DFT results

With r2SCAN+rVV10, we obtain for Pa₂BaSe₅ in I4/mcm, No. 140 a Ba-5d N(E_F) per eV per Ba atom of 0.048, a Pa-6d N(E_F) per eV per Pa atom of 0.15, a Pa-5f N(E_F) per eV per Pa atom of 1.37 and a Se-4p N(E_F) per eV per Se atom of 0.033.
With r2SCAN, we obtain for BaPt5 in P6/mmm a Ba-5d N(E_F) per eV per Ba atom of 0.081 and a Pt-5d N(E_F) per eV per Pt atom of 0.51.
Calculations on ZrNpLiSe₄ in Imma, No. 74 with r2SCAN+rVV10 yield a Np-6d N(E_F) per eV per Np atom of 0.022, a Np-5f N(E_F) per eV per Np atom of 0.32, a Zr-4d N(E_F) per eV per Zr atom of 0.12 and a Se-4p N(E_F) per eV per Se atom of 0.023.
Calculations on Al₈Cr₄Lu in I4/mmm, No. 139 with r2SCAN yield a Lu-5d N(E_F) per eV per Lu atom of 0.44, a Lu-4f N(E_F) per eV per Lu atom of 0.001, a Cr-3d N(E_F) per eV per Cr atom of 0.44 and an Al-3p N(E_F) per eV per Al atom of 0.15.